Computed values

the strontium calcium palladium silicide SrCaPd2Si2 (P4mm, No. 99) was studied in rev-vdW-DF2, where its cell volume V equals 129.0 Å³, its number of atoms in the cell equals 6 and its volume per atom equals 21.49 Å³.
Within HSE, the hafnium thorium fluoride HfThF8 (I-4m2, No. 119) is found to have a volume of the unit cell of 286.1 Å³ and a number of formula units Z of 2.
intermetallic Ag4Cd2InGa (Cmmm, No. 65) was studied in HSE, where its unit cell volume equals 304.5 Å³ and its number of formula units Z equals 2.
Within r²SCAN, the titanium niobium nitride TiNb2N3 (P-6m2, No. 187) is found to have a unit cell volume of 62.90 Å³, a number of atoms in the cell of 6 and a volume per atom of 10.48 Å³.
CoPd7 (Fm-3m) was studied in PET-OMat-S (machine-learned potential), where its conventional cell volume equals 476.3 Å³, its number of atoms in the cell equals 32 and its volume per atom equals 14.88 Å³.
the manganese tin sulfide MnSn2S4 (Cmmm, No. 65) was studied in r²SCAN, where its cell volume (Z = 2) equals 314.9 Å³ and its volume per atom equals 22.49 Å³.
Within r²SCAN, intermetallic YPt2Ga2 (I4/mmm, No. 139) is found to have a cell volume (Z = 2) of 179.9 Å³.
Within GGA-PBEsol, CuH (P63mc) is found to have a cell volume (Z = 2) of 30.88 Å³ and a volume per atom of 7.721 Å³.
Within PET-OMAD-S+D3(BJ) (machine-learned potential), the magnesium mercury zinc selenide MgHg2Zn5Se8 (P3m1, No. 156) is found to have a cell volume of 376.7 Å³ and a number of atoms in the cell of 16.
KNi2In9 (P6/mmm) was studied in GGA-PBE, where its unit-cell volume equals 300.6 Å³ and its number of formula units Z equals 1.
Ca2Au2Bi (Cmmm) was studied in r2SCAN+rVV10, where its cell volume V equals 248.2 Å³ and its number of formula units Z equals 2.
Hf5O9F2 (P2_1, No. 4) was studied in r²SCAN, where its unit cell volume (Z = 2) equals 373.8 Å³ and its volume per atom equals 11.68 Å³.
LuRhAu2 (P4/mmm) was studied in BEEF-vdW, where its cell volume equals 73.61 Å³, its number of formula units Z equals 1 and its volume per atom equals 18.40 Å³.
BaInBi (P3m1) was studied in GGA-PBEsol, where its unit cell volume equals 109.0 Å³ and its number of atoms in the cell equals 3.
Within r²SCAN, TlSbSe2 (P-1, No. 2) is found to have a unit-cell volume of 238.6 Å³ and a number of formula units Z of 2.
Within DFT-LDA, Hf2ZrSSe5 (P3m1, No. 156) is found to have a volume of the conventional unit cell of 207.1 Å³ and a number of formula units Z of 1.